DFT results

Compound, System, Theory, Binding energy shift [eV], Initial state part of the shift [eV], Screening part of the shift [eV]
alpha-calcium pentafluoroaluminate, "F 1s XPS peak, reference: LiF, in space group 225", r2SCAN meta-GGA, 0.65, 0.60, 0.04